{"formula": "YZrB₄", "sg": "#191", "xc": "PET-OMat-S (machine-learned potential)", "C44 [GPa]": 205.4, "ν_H": 0.125, "longitudinal sound speed in the polycrystalline material [km/s]": 8.912, "aggregate shear-wave velocity V_S [km/s]": 5.834, "Θ_D (elastic) [K]": 852.6}